| Formula | Space group | Functional | Remark | Net magnetic moment [μB/formula unit] |
|---|---|---|---|---|
| Fe₂Pt₃Pd₂ | C2/m | optPBE-vdW | another spin order may be lower | 7.16 |